Calculated properties

formula; functional; remark; result
film of orthorhombic Ag₃Sn(001) on rock-salt MgO(100); r2SCAN+rVV10; this method failed a lab check: work of separation; W_sep 0.58 J m⁻²
Ta-terminated tungsten carbide-type TaN(101̄1) with a Ga(010) overlayer; r2SCAN+rVV10; -; "W_sep 3.25 J m⁻²; interfacial work of adhesion (bounded above by 2γ of the metal) 2.64 J m⁻²; contact angle 0 deg; interface distance d_int 2.26 angstrom"
film of hexagonal ZnO(101̄0) on orthorhombic AlGaN₂(110) [wurtzite (10-10)], coincidence cell 2; r2SCAN+rVV10; -; "W_sep 3.87 J m⁻²; shortest distance across the interface 1.82 angstrom; interfacial dipole energy -0.0773 eV"
film of CsCl-type ThTe(111) on InSe(0001) [P6̄m2]; r2SCAN+rVV10; this method failed a lab check: work of separation; W_sep 2.25 J m⁻²
Pm-3m HoRh(100) on F-43m AlSb(110); r2SCAN+rVV10; this method failed a lab check: work of separation; W_sep 2.99 J m⁻²
SrF₂(111) with a Pb(111) overlayer; r2SCAN+rVV10; this method failed a lab check: a work of adhesion's change between two substrates; "W_sep 0.28 J m⁻²; interfacial work of adhesion (bounded above by 2γ of the metal) 0.28 J m⁻²; contact angle 114 deg"
Cmcm ZrSi2(010) on Pbam PbZrO3(001); r2SCAN+rVV10; this method failed a lab check: work of separation; W_sep 1.73 J m⁻²
film of marcasite-type CuSe₂(101) on cubic DyH₂(111); r2SCAN+rVV10; -; "W_sep 2.62 J m⁻²; shortest distance across the interface 2.72 angstrom; interfacial contact potential 2.26 eV"
film of tetragonal BaWO₄(101) on hexagonal Si₃N₄(112̄0); r2SCAN+rVV10; -; "W_sep 2.12 J m⁻²; shortest distance across the interface 1.65 angstrom; interfacial dipole energy -2.98 eV"
film of orthorhombic Sr₂Ta₂O₇(010) on cubic SrTiO₃(100), coincidence cell 2; r2SCAN+rVV10; -; "W_sep 1.43 J m⁻²; shortest distance across the interface 2.10 angstrom; interfacial dipole energy -0.385 eV"
film of tetragonal TaO₂(100) on tetragonal V₈N(210); r2SCAN+rVV10; -; "W_sep 4.31 J m⁻²; shortest distance across the interface 1.93 angstrom; interfacial contact potential 0.07 eV"
film of zircon-type HfSiO₄(100) on trigonal ZrSe₂(0001); r2SCAN+rVV10; -; "W_sep 0.298 J m⁻²; shortest distance across the interface 3.11 angstrom; interfacial dipole energy -0.0336 eV"
film of C15 ZrW₂(110) on rhombohedral ZnSnF₆(011̄2); r2SCAN+rVV10; this method failed a lab check: work of separation; W_sep 2.92 J m⁻²
Pm-3m Fe4N(111) on R-3m KPrTe2(0001); r2SCAN+rVV10; this method failed a lab check: work of separation; W_sep 0.43 J m⁻²
film of orthorhombic RuAs₂(101) on monoclinic Li₃TaO₄(001); r2SCAN+rVV10; -; "W_sep 0.73 J m⁻²; shortest distance across the interface 1.94 angstrom; interfacial dipole energy 0.97 eV"
film of monoclinic TiO(201) on β-BaCu₄S₃(011); r2SCAN+rVV10; this method failed a lab check: work of separation; W_sep 2.02 J m⁻²
film of B2 VTc(110) on tetragonal SnF₄(001), coincidence cell 2; r2SCAN+rVV10; this method failed a lab check: work of separation; W_sep 2.17 J m⁻²
Ti(0001) on Si2N2O(010) (sinoite structure); r2SCAN+rVV10; this method failed its lab check; "W_sep 3.72 J m⁻²; interfacial work of adhesion (bounded above by 2γ of the metal) 3.72 J m⁻²; contact angle 57 deg"
B-terminated YB₂(0001) with a RuAl(110) overlayer; r2SCAN+rVV10; -; "W_sep 5.57 J m⁻²; interfacial work of adhesion (bounded above by 2γ of the metal) 5.40 J m⁻²; contact angle 0 deg; interface distance d_int 1.68 angstrom"
film of zinc-blende AlSb(110) on tetragonal CuGaTe₂(110); r2SCAN+rVV10; -; "W_sep 1.23 J m⁻²; minimum film–substrate interatomic distance 2.52 angstrom; dipole at the interface 0.00 eV"
film of trigonal Pr₂O₂S(0001) on cubic GaAs(111)A, coincidence cell 2; r2SCAN+rVV10; -; "W_sep 1.29 J m⁻²; shortest distance across the interface 2.01 angstrom; interfacial dipole energy -1.33 eV"
film of trigonal Sb₂Te(0001) on orthorhombic BiF₃(100); r2SCAN+rVV10; this method failed a lab check: work of separation; W_sep 0.338 J m⁻²
Pnma Ca2SiO4(100) on P42/mcm AgTaF6(102); r2SCAN+rVV10; -; "W_sep 1.14 J m⁻²; shortest distance across the interface 2.26 angstrom; interfacial dipole energy -3.40 eV"
film of fcc Ag(111) on hexagonal Pt₂Ge(101̄0), coincidence cell 2; r2SCAN+rVV10; -; "W_sep 2.49 J m⁻²; shortest distance across the interface 2.63 angstrom; interfacial contact potential -0.586 eV"